r²SCAN predicts that Sc2SnC [P63/mmc] has a field gradient Vzz (C) of 0.50 ×10²¹ V/m² and a field gradient's asymmetry (C) of 0.00.
r2SCAN+U gives Ce1 O4 P1 [P6222] a field gradient Vzz (P) of -0.72 ×10²¹ V/m², a field gradient's asymmetry (P) of 0.15, a field gradient Vzz (O) of 7.64 ×10²¹ V/m², a field gradient's asymmetry (O) of 0.21, a quadrupole coupling size (O) of 4.73 MHz and a highest NQR line (O) of 1.41 MHz.
r²SCAN gives YMgRhIn3 [Pmma] a field gradient Vzz (Rh) of -2.38 ×10²¹ V/m² and a field gradient's asymmetry (Rh) of 0.24.
r²SCAN predicts that ScNi2B2 [I4/mmm] has a field gradient Vzz (Sc) of -0.88 ×10²¹ V/m², a field gradient's asymmetry (Sc) of 0.00, a quadrupole coupling size (Sc) of 4.66 MHz, a highest NQR line (Sc) of 0.999 MHz, a field gradient Vzz (Ni) of -0.48 ×10²¹ V/m² and a field gradient's asymmetry (Ni) of 0.00.
r²SCAN predicts that In2 Ir1 Mg1 [Cmcm] has a field gradient Vzz (Mg) of -2.61 ×10²¹ V/m², a field gradient's asymmetry (Mg) of 0.98, a quadrupole coupling size (Mg) of 12.6 MHz, a highest NQR line (Mg) of 3.33 MHz, a field gradient Vzz (In) of 9.54 ×10²¹ V/m² and a field gradient's asymmetry (In) of 0.83.
r²SCAN gives C2 Ge1 Nb4 Zn1 [P-6m2] a field gradient Vzz (Zn) of -8.06 ×10²¹ V/m², a field gradient's asymmetry (Zn) of 0.00, a quadrupole coupling size (Zn) of 23.8 MHz, a highest NQR line (Zn) of 7.13 MHz, a field gradient Vzz (Ge) of -14.2 ×10²¹ V/m² and a field gradient's asymmetry (Ge) of 0.00.
r²SCAN gives La1 Pt1 Zn2 [Cmcm] a field gradient Vzz (La) of 8.33 ×10²¹ V/m², a quadrupole coupling size (La) of 41.5 MHz, a highest NQR line (La) of 8.87 MHz and a field gradient's asymmetry (Zn) of 1.
r²SCAN gives Cs3 F6 Sc1 [P21/c] a field gradient Vzz (Sc) of 0.33 ×10²¹ V/m², a field gradient's asymmetry (Sc) of 0.48, a quadrupole coupling size (Sc) of 1.74 MHz and a highest NQR line (Sc) of 0.364 MHz.
r²SCAN gives Y3IrIn3Si2 [P-62m] a field gradient Vzz (Y) of 2.91 ×10²¹ V/m², a field gradient's asymmetry (Y) of 0.66, a field gradient Vzz (In) of -15.4 ×10²¹ V/m², a field gradient's asymmetry (In) of 0.37, a quadrupole coupling size (In) of 287 MHz and a highest NQR line (In) of 47.4 MHz.
r²SCAN predicts that Al1 Ca3 Ga1 Sn2 [Imm2] has a field gradient Vzz (Ga) of -4.54 ×10²¹ V/m², a field gradient's asymmetry (Ga) of 0.01, a quadrupole coupling size (Ga) of 18.8 MHz, a highest NQR line (Ga) of 9.39 MHz, a field gradient Vzz (Al) of -1.49 ×10²¹ V/m² and a field gradient's asymmetry (Al) of 0.42.
r2SCAN+U gives F6 Ni2 Pb1 [P-31m] a field gradient Vzz (Pb) of -7.41 ×10²¹ V/m², a field gradient's asymmetry (Pb) of 0.00, a field gradient Vzz (Ni) of 0.32 ×10²¹ V/m², a field gradient's asymmetry (Ni) of 0.00, a quadrupole coupling size (Ni) of 1.24 MHz and a highest NQR line (Ni) of 0.620 MHz.
r²SCAN predicts that RhSnIrO6 [P42nm] has a field gradient Vzz (Sn) of 9.02 ×10²¹ V/m² and a field gradient's asymmetry (Sn) of 0.39.
r²SCAN predicts that Ca1 Cu2 Y2 [P4/mbm] has a field gradient Vzz (Ca) of 1.96 ×10²¹ V/m², a field gradient's asymmetry (Ca) of 0.00, a quadrupole coupling size (Ca) of 1.93 MHz, a highest NQR line (Ca) of 0.414 MHz, a field gradient Vzz (Y) of 5.61 ×10²¹ V/m² and a field gradient's asymmetry (Y) of 0.18.
r2SCAN+U predicts that Fe2 O5 Pd1 [C2/c] has a field gradient Vzz (Fe) of -2.36 ×10²¹ V/m² and a field gradient's asymmetry (Fe) of 0.36.
r2SCAN+U+rVV10 predicts that Cl6 Cr1 Cs1 Rb2 [P21/c] has a field gradient Vzz (Cs) of 4.82 ×10²¹ V/m², a field gradient's asymmetry (Cs) of 0.80, a quadrupole coupling size (Cs) of 0.400 MHz, a highest NQR line (Cs) of 0.080 MHz, a field gradient Vzz (Rb) of 2.96 ×10²¹ V/m² and a field gradient's asymmetry (Rb) of 0.74.
r²SCAN predicts that Al1 Zn3 [P4/mmm] has a field gradient Vzz (Al) of 0.73 ×10²¹ V/m², a field gradient's asymmetry (Al) of 0.00, a quadrupole coupling size (Al) of 2.60 MHz and a highest NQR line (Al) of 0.781 MHz.